DFT results

PtGaTaO6 in P42nm by r2SCAN -> maximum polar LO phonon wavenumber 828 cm^-1
monoclinic Ag2 Al2 S3 Te1 (20-1) surface in No. 5, Ag termination above S, from the bulk band edges by HSE06 -> surface ionization potential (IP) 6.24 eV
Pd4Ge in Cmmm, neutral Pd-on-Ge antisite, 30-atom cell, Ge-rich by PET-OMat-S (machine-learned potential) -> E_form 3.45 eV
Hf4GaC2Te in P-6m2 by r2SCAN -> atomic volume 16.9 A^3/atom
orthorhombic As2 Sc3 in No. 62 by r2SCAN -> superconducting transition temperature for μ* = 0.10 0.00 K, superconducting transition temperature for μ* = 0.16 0.00 K
rhombohedral Cr2 Ge1 Ni1 O6 in No. 146 by r2SCAN+U -> magnetic moment per atom 0.40 μB/atom
hexagonal Mn3 P4 Ru3 Zn1 in No. 187 by r2SCAN -> density of states at the Fermi level 0.54 per eV per atom
tetragonal Al2 Au1 Mo1 in No. 123 by r2SCAN -> plasma frequency 4.36 eV, root-mean-square Fermi velocity 6.62 ×10⁵ m/s, resistivity–mean free path product (ρλ) 19.0 ×10⁻¹⁶ Ω m², smallest principal plasma frequency 4.25 eV, max. plasma freq. 4.56 eV, ρλ along the most favorable axis 18.9 ×10⁻¹⁶ Ω m²
monoclinic Ni1 Sc1 Zn4 in No. 12 by r2SCAN -> absorption cross section per particle volume (C_abs/V) for a small sphere immersed in water, 400 to 700 nm 16 μm²/μm³, absorption cross section per particle volume (C_abs/V) for a small sphere immersed in water, 700 to 1350 nm 4.3 μm²/μm³
orthorhombic Al2 O4 Sn1 in No. 40 by r2SCAN -> maximum phonon frequency 994 cm^-1, maximum ω_LO(Γ) 994 cm^-1, mean vibrational frequency 421 cm^-1, Debye temp. (from avg. phonon frequency) 808 K, largest gap in the phonon spectrum 67 cm^-1, vibrational energy at 0 K 78.3 meV per atom
TiNb7 in P4/mmm by r2SCAN+D3(BJ)-ATM -> density of states N(E) averaged over approximately E_F ± 0.2 eV 1.568 states/eV per atom
tetragonal Cu1 Ni1 P2 Sr1 (116) surface in No. 119, nonmagnetic calculation by r2SCAN (remark: perhaps lowered by a distortion) -> surface energy per unit area 0.73 J/m²